First-principles data

We ran DFT-r2SCAN on MoGaGe [Fdd2] and found that its density is 8.76 g/cm³, its energy above competing phases is 31 meV/atom, its cohesive energy is 4.25 eV/atom and its states at Fermi level is 0.59 per eV per atom.
We ran r2SCAN+rVV10 on Nb2In5 [P4/mbm] (no spin) and found that its density is 8.43 g/cm³, its cohesive energy is 3.97 eV/atom and its states at Fermi level is 0.457 per eV per atom.
When Bi2FeMnO6 [Pm] is calculated with r2SCAN+U+rVV10, the density is 7.94 g/cm³ and the energy above competing phases is 47 meV/atom.
When CoCuLi2O4 [Imma] (no spin) is calculated with r2SCAN+U, the density is 4.96 g/cm³ and the states at Fermi level is 0.394 per eV per atom.
We ran DFT-r2SCAN on tetragonal HfO3Sr and found that its density is 7.63 g/cm³, its energy above competing phases is 7 meV/atom and its cohesive energy is 6.98 eV/atom. Experimentally, HfO3Sr (orthorhombic perovskite, Pnma) has a density of 7.6 g/cm³.
When Hg2IInSe3 [P21] is calculated with DFT-r2SCAN, the density is 6.59 g/cm³, the energy above competing phases is 24 meV/atom and the cohesive energy is 2.18 eV/atom.
When CuTe3TlZr [Cmcm] is calculated with r2SCAN+rVV10, the density is 7.36 g/cm³, the energy above competing phases is -12 meV/atom and the cohesive energy is 4.01 eV/atom.
When Cs2F5Mn [Cmc21] is calculated with r2SCAN+U+rVV10, the density is 4.12 g/cm³ and the energy above competing phases is 27 meV/atom.
We ran DFT-r2SCAN on In2Li3Rh [Cmmm] and found that its density is 5.71 g/cm³, its energy above competing phases is 108 meV/atom and its states at Fermi level is 0.38 per eV per atom.
When Au6CsCu4 [P4/mmm] is calculated with DFT-PBE, the density is 11.87 g/cm³, the cohesive energy is 3.07 eV/atom and the states at Fermi level is 0.28 per eV per atom.
We ran DFT-PBEsol on HLa3Pb [Pm-3m] and found that its density is 8.15 g/cm³ and its states at Fermi level is 1.26 per eV per atom.
When CoO2 [I4/m] (no spin) is calculated with DFT-PBE, the density is 4.68 g/cm³, the cohesive energy is 4.66 eV/atom and the states at Fermi level is 1.43 per eV per atom.